Calculated properties

1. platinum aluminum germanide Pt5Al2Ge (space group Pbam, #55): DFT-r2SCAN total magnetization 0.00 μB per formula unit
2. barium germanide BaGe (space group Cmcm, #63): DFT-PBE total magnetization 0.00 μB per formula unit
3. Al2GeO5 (space group Pnma): DFT-r2SCAN total magnetization 0.00 μB per formula unit
4. scandium manganese lead silicide Sc4Mn4PbSi3 (space group I4mm, #107): r2SCAN+rVV10 (remark: another spin order may be lower) total magnetization 14.48 μB per formula unit
5. yttrium arsenide YAs (space group F-43m, #216): DFT-HSE06 total magnetization 0.00 μB per formula unit
6. Cu3PO4 (space group C2/c, #15): DFT-r2SCAN total magnetization 0.00 μB per formula unit
7. rhodium platinum boride RhPt7B (space group I4mm, #107): DFT-r2SCAN total magnetization 1.78 μB per formula unit
8. zirconium germanide ZrGe2 (space group Fddd, #70): DFT-r2SCAN total magnetization 0.00 μB per formula unit
9. Ca2YSbO6 (space group P21/c): DFT-r2SCAN total magnetization 0.00 μB per formula unit
10. lithium lead neptunium bromide Li2PbNpBr8 (space group P-1, #2): r2SCAN+U total magnetization 3.0 μB per formula unit
11. potassium aluminum silicide KAlSi (space group P4/nmm, #129): DFT-r2SCAN total magnetization 0.00 μB per formula unit
12. hafnium titanium nitride HfTiN2 (space group P4/mmm, #123): r2SCAN+rVV10 total magnetization 0.00 μB per formula unit